{"compound": "orthorhombic gadolinium(III) sulfide (Gd2S3)", "space_group": "Pnma", "method": "a learned potential, harmonic, on a structure that the potential relaxed and DFT didn't", "ω_upper/ω_lower of the lowest phonon gap (MLIP, 1 if none)": 1.06, "ZPE (MLIP) [meV atom⁻¹]": 35.7, "S_vib (298 K, MLIP) [J/(mol K)]": 154.0}
{"compound": "Rb2NaScF6", "space_group": "Fm-3m", "method": "PET-MAD, harmonic (on a structure that the potential relaxed and DFT didn't)", "ω_upper/ω_lower of the lowest phonon gap (MLIP, 1 if none)": 1.22, "ZPE (MLIP) [meV atom⁻¹]": 39.4, "S_vib (298 K, MLIP) [J/(mol K)]": 315, "MLIP harmonic CV(298 K) [J/(mol K)]": 223}